- In5N3Sb2 (space group R-3m): PET-OMat-S (machine-learned potential) lowest zone-center optical phonon frequency (negative if imaginary) 15.56 1/cm
- monoclinic CuGa2Se3Br (space group Cm, No. 8): r2SCAN+rVV10 effective mass of electrons 0.21 mₑ
- trigonal tungsten molybdenum telluride W2MoTe6 (space group P3m1, No. 156): r2SCAN+rVV10 me* in the ab plane 0.58 mₑ, me*[001] 1.5 mₑ
- monoclinic Co-Ni compound Co5Ni (space group Cm, No. 8): r2SCAN (remark: metallic, and in good metals electrons carry most of the heat) bulk-to-shear modulus ratio 2.49, vl 6.13 km/s, transverse elastic wave velocity vt 3.13 km/s, average speed of sound 3.51 km/s, TD 475 K, amorphous limit of the lattice thermal conductivity 1.4 W m⁻¹ K⁻¹